With r²SCAN, we obtain for Au2F (C2) an ε_2 at 0.5 eV excluding the intraband (Drude) term of 0.59, an ε_2 at 0.75 eV excluding the intraband (Drude) term of 2.1, an ε_2 at 1 eV excluding the intraband (Drude) term of 6.7, an ε_2 at 1.25 eV excluding the intraband (Drude) term of 5.8, an ε_2 at 1.5 eV excluding the intraband (Drude) term of 4.9 and an ε_2 at 2 eV excluding the intraband (Drude) term of 4.5.

Calculations on Sr3Si2As4 (C2/c) with r2SCAN+rVV10 yield a ΔE_hull of 0.0 meV/atom, a cohesive energy E_c of 4.09 eV atom⁻¹ and a ρ_calc of 4.27 g/cm³.

Calculations on ZrMoO4 (C2/m) with r2SCAN+U yield a V/N of 12.3 Å³/atom.

Calculations on HfSiO4 (P6_3mc) with GGA-PBEsol (remark: doubtful: two programs disagree under PBEsol) yield a formation energy of -3.12 eV atom⁻¹. As measured, HfSiO4 (hafnon (zircon structure), I41/amd) has a formation enthalpy of -2050.6 kJ/mol (298 K, drop solution calorimetry).

With r²SCAN, we obtain for BaBe2H6 (C2/c) an electron m* at 4° relative to the a axis of 0.30 m_e, an electron effective mass m_e* at 4° from the (001) normal of 0.62 m_e and an electron mass parallel to the b-axis of 1.4 m_e.

Calculations on the antiperovskite Ti3InN(100)/cubic scandium antimonide (100) interface with r2SCAN+rVV10 yield a work of separation per unit area of 2.88 J m-2, a minimum atom–atom distance between film and substrate of 2.23 Å and a contact potential of -0.69 eV.

With GGA-PBEsol, we obtain for SrCaAu2Zn2 (P-3m1) a density of electronic states g(E) within roughly 0.2 eV on either side of the Fermi level of 0.586 states/eV per atom, a direction-averaged Drude plasma frequency of 5.226 eV, an ab-plane unscreened plasma frequency of 6.034 eV, a ħω_p,c of 3.019 eV, an orientation-averaged ρλ product of 13.52 10⁻¹⁶ Ω m² and an in-plane ρλ product of 10.35 10⁻¹⁶ Ω m².

Calculations on Mn2Pd4Pt3 (C2/m) with r²SCAN yield a product of resistivity and electron mean free path along the least favourable axis of 20.5 ×10⁻¹⁶ Ω m².

Calculations on a F dopant on a Se site (F_Se) in Rb4Th2(P2Se6)3 (P-1) (2i site, fractional coordinates 0.27, 0.03, 0.98, growth regime where this defect forms most readily) with r2SCAN+rVV10 with HSE06 band edges yield a midgap formation energy of 1.59 eV.

With r2SCAN+U+rVV10, we obtain for Ti(HPO3)2 (P-3) a ΔE_hull of 0.0 meV/atom and a ρ_calc of 2.76 g/cm³.

Calculations on Si2CSn (Fmm2) (-1.5% equibiaxial strain in (010)) with GGA-PBEsol yield an E(ε) − E(0) of 5.553 meV/atom and an average in-plane stress (σ_xx + σ_yy)/2 (tensile > 0) of -3.268 GPa.

With HSE06+D3, we obtain for NaTaI6 (C2/m) (-2% equibiaxial strain in (010)) a V/N of 39.5 Å³/atom.

Calculations on C2/m CuAl(001) on Immm CsO(011) with r2SCAN+rVV10 with HSE06 band edges (remark: this method failed a lab check: a barrier's change between two metals on one substrate) yield an n-type Schottky barrier height of 2.48 eV and a p-type Schottky barrier height of 0.75 eV.

Calculations on MgSn(BO3)2 (R-3) with AMSET without the carriers' screening of phonons (r2SCAN's bands fitted to HSE06's, with spin-orbit coupling) yield an AMSET-calculated electron mobility μ_e at 900 K of 4 cm2/V·s, a peak n-type thermoelectric power factor S²σ at 900 K from AMSET of 2.0 μW/(cm K²), a thermoelectric power from AMSET for 10¹⁹ electrons/cm³ at 900 K of -379 μV K⁻¹, a maximum n-type thermoelectric figure of merit at 900 K for an assumed κ_L of 0.16, an AMSET-calculated n-type mobility at 900 K along the axis with the second-highest mobility of 5 cm2/V·s and an electron POP scattering rate at 900 K (undoped crystal) of 587.5 per ps.

Calculations on Ni5Zn2Si (I4/mmm) with HSE yield a theoretical band gap of 0.00 eV.

With HISS, we obtain for Ta2IrCo3 (R-3m) (remark: doubtful: the cells may be in different spin or electronic states, so their differences needn't come from the stated change; without LO-TO splitting) a maximum zone-center phonon frequency (no LO-TO splitting) of 433 cm⁻¹.